Calculated properties

We ran r²SCAN on Cr2 Ge5 Ti4 (No. 72) and found that its unit cell volume (44 atoms) is 665.7 Å³. When C4 O12 Pb3 Sn1 (No. 160) is calculated with r²SCAN, the volume of the unit cell (hexagonal axes, Z = 3) is 795.0 Å³ and the volume per atom is 13.25 Å³. When B2 La1 N1 Rh2 (No. 139) is calculated with HSE, the unit cell volume is 148.9 Å³ and the number of atoms in the cell is 12. When Ge1 Mo1 Nb1 Si3 (No. 99) is calculated with r²SCAN, the volume of the unit cell (Z = 1) is 86.22 Å³. We ran r²SCAN on Al4 Nb1 Ni16 Ta3 (No. 215) and found that its volume of the conventional unit cell is 291.0 Å³, its number of atoms in the cell is 24 and its volume per atom is 12.12 Å³. We ran Stillinger-Weber (force field) on Cd1 S4 Zn3 (No. 156) and found that its unit cell volume is 167.7 Å³, its number of formula units Z is 1 and its volume per atom is 20.96 Å³. When Cu2 Mg1 Rh1 (No. 123) is calculated with r²SCAN+SOC, the unit-cell volume is 52.91 Å³, the number of formula units Z is 1 and the volume per atom is 13.23 Å³. We ran GGA-PBE on In1 Pd9 (No. 38) and found that its unit cell volume is 316.2 Å³ and its number of atoms in the cell is 20. We ran PET-OMat-S (machine-learned potential) on As1 B6 N3 P2 (No. 157) and found that its volume of the conventional unit cell is 109.7 Å³ and its number of atoms in the cell is 12. When Cu1 Sc2 Se1 (No. 63) is calculated with r²SCAN, the unit cell volume is 305.8 Å³, the number of atoms in the cell is 16 and the volume per atom is 19.11 Å³. When Ti4CuInC2 (P-6m2) is calculated with HSE, the cell volume V is 111.6 Å³, the number of atoms in the cell is 8 and the volume per atom is 13.95 Å³. When NbIrTiAl (F-43m) is calculated with OFR2 (remark: not the ground state), the volume of the conventional unit cell (16 atoms) is 248.8 Å³.